{"formula": "cubic AlIrFeNb", "sg": "F4̄3m, no. 216", "case": "(110) surface, 4.3 Å film", "xc": "PBEsol+DMFT", "electronic heat capacity coefficient γ [mJ/(mol K²)]": 19.864}
{"formula": "tetragonal ZrVCN", "sg": "I4₁md, no. 109", "case": "on the lattice of VNbCN", "xc": "PBEsol+DMFT", "electronic heat capacity coefficient γ [mJ/(mol K²)]": 7.376}
{"formula": "tetragonal CoFeV₂", "sg": "P4/mmm, no. 123", "xc": "PBEsol+DMFT", "electronic heat capacity coefficient γ [mJ/(mol K²)]": 47.08}
{"formula": "tetragonal PtCoZr₄", "sg": "I422, no. 97", "xc": "PBEsol+DMFT", "electronic heat capacity coefficient γ [mJ/(mol K²)]": 23.322}
{"formula": "Nb2WMoCo8", "sg": "P3m1", "xc": "PBEsol+DMFT", "electronic heat capacity coefficient γ [mJ/(mol K²)]": 63.42}
{"formula": "Cr2Ir", "sg": "Fd-3m", "xc": "PBEsol+DMFT", "electronic heat capacity coefficient γ [mJ/(mol K²)]": 6.591}
{"formula": "CuClI", "sg": "C2/m", "case": "sheet, 1 layer", "xc": "PBEsol+DMFT", "electronic heat capacity coefficient γ [mJ/(mol K²)]": 5.796}
{"formula": "Mo3VS8", "sg": "P-6m2", "xc": "PBEsol+DMFT", "electronic heat capacity coefficient γ [mJ/(mol K²)]": 11.95}
{"formula": "Co₃W", "case": "(100) thin film, about 8 Å thick ({0001} on the underlying hexagonal axes)", "xc": "PBEsol+DMFT", "electronic heat capacity coefficient γ [mJ/(mol K²)]": 28.856}
{"formula": "tetragonal CdNi₂Pd", "sg": "P4/mmm, no. 123", "xc": "PBEsol+DMFT", "electronic heat capacity coefficient γ [mJ/(mol K²)]": 51.32}
{"formula": "PtNi4", "sg": "I4/m", "xc": "PBEsol+DMFT", "electronic heat capacity coefficient γ [mJ/(mol K²)]": 71.95}
{"formula": "Hf2NbRh6Zn3", "sg": "Immm", "case": "-2.25% uniaxial strain along [010], other dimensions held", "xc": "PBEsol+DMFT", "electronic heat capacity coefficient γ [mJ/(mol K²)]": 11.18}
{"formula": "B27 TiSi", "xc": "PBEsol+DMFT", "electronic heat capacity coefficient γ [mJ/(mol K²)]": 1.336}
{"formula": "tetragonal CuNiCaSi₂", "sg": "I4̄m2, no. 119", "xc": "PBEsol+DMFT", "electronic heat capacity coefficient γ [mJ/(mol K²)]": 6.595}
{"formula": "tetragonal PtNb₂Zr", "sg": "P4₂/mmc, no. 131", "xc": "PBEsol+DMFT", "electronic heat capacity coefficient γ [mJ/(mol K²)]": 6.456}
{"formula": "MoFe3B4", "sg": "Pm", "xc": "PBEsol+DMFT", "electronic heat capacity coefficient γ [mJ/(mol K²)]": 59.608}
{"formula": "cubic ordered Hf₀.₅Zr₀.₅Fe₂", "sg": "F4̄3m, no. 216", "case": "-1% uniaxial strain along [001]", "xc": "PBEsol+DMFT", "electronic heat capacity coefficient γ [mJ/(mol K²)]": 26.502}
{"formula": "V4ZrS10", "sg": "P-3m1", "case": "-2% biaxial strain in the (0001) plane", "xc": "PBEsol+DMFT", "electronic heat capacity coefficient γ [mJ/(mol K²)]": 50.76}
{"formula": "BaIrRhB2", "sg": "I-4m2", "xc": "PBEsol+DMFT", "electronic heat capacity coefficient γ [mJ/(mol K²)]": 3.055}
{"formula": "trigonal VTi₃S₃Se₅", "sg": "P3m1, no. 156", "case": "+3% uniaxial strain along [1-100], other dimensions held", "xc": "PBEsol+DMFT", "electronic heat capacity coefficient γ [mJ/(mol K²)]": 18.02}
{"formula": "tetragonal ordered Hf₀.₈Ti₀.₂N", "sg": "I4/m, no. 87", "case": "(110) surface, 14.9 Å film", "xc": "PBEsol+DMFT", "electronic heat capacity coefficient γ [mJ/(mol K²)]": 2.310}
{"formula": "monoclinic W₂TiTa", "sg": "P2/m, no. 10", "xc": "PBEsol+DMFT", "electronic heat capacity coefficient γ [mJ/(mol K²)]": 11.800}
{"formula": "tetragonal Bi₂ZnNi₉", "sg": "P4/mmm, no. 123", "xc": "PBEsol+DMFT", "electronic heat capacity coefficient γ [mJ/(mol K²)]": 39.30}
{"formula": "L12 Pd3Sn", "sg": "Pm-3m", "xc": "PBEsol+DMFT", "electronic heat capacity coefficient γ [mJ/(mol K²)]": 1.564}